Calculated properties

Crystal & Symmetry & Method & Result \\
\hline
CaC2-III & C2/m & AFQMC & atomization energy per atom 5.782 eV/atom \\
AlTa$_4$Te$_8$ & No. 216 & r2SCAN+rVV10 & atomization energy per atom 4.83 eV/atom; formation enthalpy with spin-orbit coupling -0.426 eV/atom \\
Ba$_6$As$_2$P & No. 14 & r2SCAN+rVV10 & atomization energy per atom 3.62 eV/atom; calculated density 4.24 g/cc \\
K$_3$Ac$_2$NpTe$_6$ & No. 12 & r2SCAN+rVV10 & atomization energy per atom 4.18 eV/atom; calculated density 5.51 g/cc; formation enthalpy with spin-orbit coupling -1.621 eV/atom \\
BaZn & No. 194 & r2SCAN+rVV10 & atomization energy per atom 2.13 eV/atom; calculated density 4.32 g/cc \\